Calculated properties

Within r2SCAN+rVV10 with HSE06 band edges, interstitial Mg (Mg_i) in MgZnSe2 [Pmc2_1, #26] (remark: further charges may be stable) is found to have an unpaired-electron count n_unp at a net charge of +2 of 0.00 and an unpaired-electron count n_unp at a net charge of +1 of 1.